DFT results

Compound, Symmetry, Method, Result
C1 Ge1 Si14, #111, PBEsol, unit cell volume (Z = 1) 298.6 Å³
Hf₃Nb₂N₅ (hafnium niobium nitride), #166, PBEsol, "unit cell volume (hexagonal axes, 30 atoms) 329.4 Å³"